Simulation summary

| Formula | Symmetry | Theory | Volume of the conventional unit cell [Å³] | Number of formula units Z |
|---|---|---|---|---|
| AuCu3-type YIn3 | #221 | PET-MAD-S 1.6 (machine-learned potential) | 98.15 | 1 |